Simulation summary

1. Pt2Si in I4/mmm: DFT (LDA) lowest optical phonon at the zone centre (negative if imaginary) 138.1 cm⁻¹
2. BeMgS2 in #33: r²SCANh calculated band gap 5.23 eV
3. AlOBr in Pca21: hybrid DFT (HSE06) calculated least direct gap 4.38 eV, calculated band gap with spin-orbit coupling 4.30 eV
4. InLa2Zn2 in #127: DFT (r2SCAN) elastic constant (C11) 79.9 GPa, elastic constant (C12) 28.5 GPa, elastic constant (C13) 41.2 GPa, elastic constant (C33) 98.4 GPa, elastic constant (C44) 34.9 GPa, elastic constant (C66) 14.8 GPa